r2SCAN+U gives NaTi2Cl6 (C2/m) an elastic constant (C46) of 2.1 GPa.
r2SCAN+U predicts that Fe2OF2 (C2/c) has an elastic constant (C46) of 0.0 GPa.
DFT (r2SCAN) predicts that Sc2PTe (R-3m, no. 166) has an elastic constant (C11) of 157 GPa, an elastic constant (C12) of 40.9 GPa, an elastic constant (C13) of 52.7 GPa, an elastic constant (C33) of 147 GPa, an elastic constant (C44) of 65.4 GPa and an elastic constant (C14) of 15.9 GPa.
DFT (r2SCAN) gives Chevrel phase CdMo6S8 an elastic constant (C11) of 82.3 GPa, an elastic constant (C12) of 47.5 GPa, an elastic constant (C13) of 51.6 GPa, an elastic constant (C33) of 216 GPa, an elastic constant (C44) of 26.3 GPa and an elastic constant (C14) of 11.2 GPa.